Computed values

Task: estimate the r²SCAN+rVV10 result for Na3SmBr6 (R3).
Answer: shear modulus 8 GPa and Young's modulus 21 GPa

Task: estimate the r²SCAN+rVV10 result for BaSrOTe (P4/nmm).
Answer: shear modulus 19.8 GPa, Young's modulus 51.6 GPa, Poisson ratio 0.30, density 5.24 g/cm³, hydrostatic bulk modulus 43.0 GPa and universal anisotropy index 4.7

Q: What does r2SCAN meta-GGA give for Zr4Pd5Sb5 (I-4)?
A: The shear modulus is 45 GPa and the Young's modulus is 119 GPa.

Q: What does r2SCAN meta-GGA give for Mo5B2As (I4/mcm)?
A: The shear modulus is 108 GPa, the Young's modulus is 286 GPa, the Poisson ratio is 0.32, the density is 9.33 g/cm³, the hydrostatic bulk modulus is 269 GPa and the universal anisotropy index is 0.74.

Task: estimate the r2SCAN meta-GGA result for TiNbMnRh (P4mm).
Answer: shear modulus 76.6 GPa, Young's modulus 197 GPa, Poisson ratio 0.29, density 8.11 g/cm³, hydrostatic bulk modulus 152 GPa and universal anisotropy index 0.54

Q: What does r2SCAN meta-GGA give for ErHfN2 (Fd-3m)?
A: The shear modulus is 174 GPa and the Young's modulus is 418 GPa.

Task: estimate the r²SCAN+rVV10 result for KSrPS4 (Pnma).
Answer: shear modulus 7.0 GPa, Young's modulus 19.0 GPa, Poisson ratio 0.36, density 2.63 g/cm³, hydrostatic bulk modulus 22.6 GPa and universal anisotropy index 8.9

Q: What does r2SCAN meta-GGA give for Sc5ZnIn3 (P63/mcm)?
A: The shear modulus is 48.8 GPa, the Young's modulus is 119 GPa, the Poisson ratio is 0.22, the density is 5.26 g/cm³, the hydrostatic bulk modulus is 71.5 GPa and the universal anisotropy index is 0.12.

Task: estimate the r2SCAN meta-GGA result for chalcopyrite GaAs0.5P0.5.
Answer: shear modulus 52.7 GPa, Young's modulus 130 GPa, Poisson ratio 0.23, density 4.75 g/cm³, hydrostatic bulk modulus 79.9 GPa and universal anisotropy index 0.42

Q: What does r²SCAN+U give for CrNb3(PO4)6 (R3)?
A: The shear modulus is 43.8 GPa, the Young's modulus is 108 GPa, the Poisson ratio is 0.23, the density is 3.14 g/cm³, the hydrostatic bulk modulus is 64.5 GPa and the universal anisotropy index is 1.5.

Task: estimate the r²SCAN+rVV10 result for C12H22Br2MgN10O6 (P-1).
Answer: shear modulus 5.7 GPa, Young's modulus 15.4 GPa, Poisson ratio 0.35, density 1.81 g/cm³, hydrostatic bulk modulus 14.5 GPa and universal anisotropy index 13

Task: estimate the r2SCAN meta-GGA result for Ta2Nb6W (P-1).
Answer: shear modulus 43.8 GPa, Young's modulus 122 GPa, Poisson ratio 0.39, density 11.5 g/cm³, hydrostatic bulk modulus 193 GPa and universal anisotropy index 0.57